When SmPtSi (samarium platinum silicide) (P6$_3$/mmc) is calculated with GGA-PBE (remark: 4f moments left out), the total spin moment is 0.00 μB/formula unit.

We ran r2SCAN meta-GGA on GaAsH2 (P213) and found that its magnetic moment is 0.00 μB per formula unit.

When LuPtSn intermetallic (P$\bar{6}$2m) is calculated with GGA-PBEsol, the net magnetic moment is 0.00 μB/formula unit.

We ran HSE06 hybrid DFT on CoRh$_6$Au intermetallic (P4/mmm) (remark: not the ground state) and found that its total spin moment is 0.18 μB per formula unit.

We ran GGA-PBEsol on B$_2$Mg$_6$N (P$\bar{6}$m2) and found that its magnetic moment is 0.00 μB per formula unit.

When F$_{16}$O$_{16}$P$_8$RuTl$_7$ (C2/m) is calculated with r2SCAN+rVV10 (remark: the magnetic order is undecided), the net magnetic moment is 3.00 μB per formula unit.

We ran r2SCAN meta-GGA on Ba$_2$Ca$_3$O$_5$ (barium calcium oxide) (P$\bar{3}$m1) and found that its net moment per formula unit is 0.00 μB.

When PtTh$_2$N$_2$ (platinum thorium nitride) (P$\bar{3}$m1) is calculated with r2SCAN meta-GGA, the magnetic moment is 0.00 μB per formula unit.

We ran r2SCAN meta-GGA on PtCu intermetallic (P4/mmm) and found that its net moment is 0.00 μB/formula unit.

When Sr$_2$MnRuO$_6$ (strontium manganese ruthenium oxide) (P4/mcc) is calculated with r2SCAN meta-GGA, the total spin moment per formula unit is 1.0 μB.

When N$_4$SiWZn (R3) is calculated with r2SCAN meta-GGA, the total spin moment per formula unit is 0.00 μB.

We ran r2SCAN meta-GGA on LaAuAl3 (I4mm) and found that its total magnetic moment is 0.00 μB per formula unit.